Simulation summary

crystal & symmetry & functional & magnetization due to electron spin [T] \\
\hline
FePt2 & P-62m & r2SCAN+SOC & 1.06 \\
As1 Cr1 Zr1 & #189 & r2SCAN+SOC & 0.58 \\
Cr1 O4 Sn1 & #12 & r2SCAN+SOC & 0.36 \\
Ni2Pd3Au & P4/mmm & r2SCAN+SOC & 0.36 \\
CuMnIn2Se4 & I-42m & r2SCAN+SOC & 0.24 \\
MgTi3S6 & P-3m1 & r2SCAN+SOC & 0.12 \\
Al1 Mn3 & #139 & r2SCAN+SOC & 0.44 \\
Cr1 Mn1 Ti1 V1 & #99 & r2SCAN+SOC & 0.43 \\
Fe1 Ge2 Zr6 & #189 & r2SCAN+SOC & 0.19 \\
F6 Ge1 Rb2 V1 & #225 & r2SCAN+SOC & 0.22 \\
MgNi11 & C2/m & r2SCAN+SOC & 0.64 \\
Ru5 Ti1 V4 & #123 & r2SCAN+SOC & 0.27 \\
ZrNi9Al2 & P4/mmm & r2SCAN+SOC & 0.13 \\
MgCoNi & Imma & r2SCAN+SOC & 0.62 \\
C6 La1 Mn12 & #166 & r2SCAN+SOC & 0.28 \\
Co7 Ni2 & #162 & r2SCAN+SOC & 1.73 \\